Simulation summary

CaLaRu2Si2 (P4mm)
functional: DFT (r2SCAN)
cell volume (6 atoms): 124.5 Å³
volume per atom: 20.75 Å³

Li3MgZrNb3W4O24 (No. 3)
functional: DFT (r2SCAN)
cell volume V: 414.4 Å³
number of atoms in the cell: 36

LiNdSe2 (No. 164)
functional: r²SCAN+rVV10
conventional cell volume: 99.96 Å³
number of formula units Z: 1

A15 Mo3Sn (Pm-3n)
functional: DFT (r2SCAN)
unit cell volume (Z = 2): 132.5 Å³

Pb3CdSn2Te6 (Amm2)
functional: rev-vdW-DF2
conventional cell volume (Z = 2): 823.0 Å³
volume per atom: 34.29 Å³

Al (No. 217)
functional: DFT (r2SCAN)
cell volume: 952.4 Å³
number of atoms in the cell: 58

TiO2 (No. 154)
functional: PET-MAD-S 1.6 (machine-learned potential)
cell volume V (Z = 3): 177.7 Å³

TaSbS5 (No. 107)
functional: DFT-PBE
unit cell volume: 525.6 Å³
number of formula units Z: 2

KCu2VO4 (No. 121)
functional: r²SCAN+rVV10
unit cell volume: 198.3 Å³
number of formula units Z: 2

MgLaYAl (F-43m)
functional: MACE-MPA-0 (machine-learned potential)
unit cell volume (Z = 4): 431.6 Å³

UNi2Sn (No. 225)
functional: N12
unit cell volume (Z = 4): 263.4 Å³
volume per atom: 16.46 Å³

BaMnCoP2 (I-4m2)
functional: MS0
remark: doubtful: a missing or small moment may come from starting with too little spin, or none
cell volume V: 178.4 Å³
number of atoms in the cell: 10

β-Si3N4
functional: non-SCC DFTB (tight binding)
volume of the conventional unit cell: 146.5 Å³
number of formula units Z: 2

Zr4Ge5As (No. 63)
functional: DFT (r2SCAN)
unit cell volume: 748.4 Å³
number of atoms in the cell: 40

RbBiTi2O6 (No. 6)
functional: DFT (LDA)
unit cell volume (10 atoms): 120.9 Å³

MgBeZn4Se6 (P3m1)
functional: SevenNet-0 (machine-learned potential)
unit cell volume: 277.5 Å³
number of atoms in the cell: 12

B2 RuSi
functional: revTPSS
volume of the conventional unit cell (2 atoms): 24.69 Å³
volume per atom: 12.34 Å³

FrAgCu2S2 (No. 12)
functional: DFT-PBEsol
volume of the conventional unit cell (Z = 2): 340.7 Å³

Pt3InGa2 (No. 11)
functional: DFT (r2SCAN)
unit cell volume: 208.7 Å³
number of atoms in the cell: 12
volume per atom: 17.39 Å³

CoNiGeSi (No. 25)
functional: DFT-PBEsol
volume of the unit cell: 47.06 Å³
number of formula units Z: 1

Ga2Al3B3N8 (No. 187)
functional: r²SCAN+D3(BJ)
unit cell volume (Z = 1): 211.6 Å³

Sr2LaNbO6 (No. 225)
functional: DFT (r2SCAN)
unit cell volume: 637.4 Å³
number of atoms in the cell: 40

Tl2Sb4Te (No. 166)
functional: r²SCAN+rVV10
unit cell volume (hexagonal axes, 21 atoms): 675.4 Å³

Cd3MnFe7GaS16 (No. 5)
functional: DFT (r2SCAN)
unit cell volume (Z = 2): 1250 Å³
volume per atom: 22.33 Å³

Ca2TiS2Se2 (No. 139)
functional: PET-OMat-S (machine-learned potential)
unit cell volume (Z = 2): 329.4 Å³

BaB2O3F2 (No. 157)
functional: rev-vdW-DF2
unit cell volume: 86.84 Å³
number of atoms in the cell: 8

TiHfCN (No. 160)
functional: PET-OMat-S (machine-learned potential)
unit cell volume (hexagonal axes): 132.7 Å³
number of formula units Z: 3
volume per atom: 11.06 Å³

NaGaAs (No. 12)
functional: rVV10
cell volume: 290.9 Å³
number of formula units Z: 4
volume per atom: 24.24 Å³

Sr2YS3 (No. 139)
functional: DFT-PBEsol
cell volume: 287.9 Å³
number of atoms in the cell: 12
volume per atom: 23.99 Å³

La2AgCuSe4 (No. 28)
functional: SevenNet-0 (machine-learned potential)
cell volume (Z = 2): 401.8 Å³

FeSiB (No. 12)
functional: DFT (r2SCAN)
unit cell volume (Z = 4): 119.9 Å³

GeBi2Sb2I2 (No. 166)
functional: rev-vdW-DF2
conventional cell volume (hexagonal axes): 704.4 Å³
number of formula units Z: 3
volume per atom: 33.54 Å³